We ran r2SCAN+rVV10 shifted to the HSE06 gap on C₄H₉NO₃ (P2₁2₁2₁) and found that its direct optical absorption onset E_onset at 1 μm⁻¹ is 7.07 eV, its calculated excess of the optical onset over the energy gap is 0.07 eV, its direct optical absorption onset E_onset at 10 μm⁻¹ is 7.72 eV, its direct-transition absorption coefficient α(589 nm) is 0.00 per μm and its ideal solar conversion efficiency of a 0.5 micron thick PV cell without phonon-assisted absorption is 0.0 %.
When Cu₅GaP (P4/mmm) is calculated with DFT-r2SCAN, the abs. cross section per particle volume (small sphere in water, 400–700 nm) is 22 μm²/μm³ and the abs. cross section per particle volume (small sphere in water, 700–1350 nm) is 5.4 μm²/μm³.